First-principles data

According to r2SCAN, Zr3SnP (Cmcm) has a permittivity at 633 nm (ε1) of 2.2 and a permittivity at 633 nm (ε2) of 19.
According to r2SCAN, indium oxyfluoride (InOF) (Fddd) has a mean electron mass of 0.27 m_e.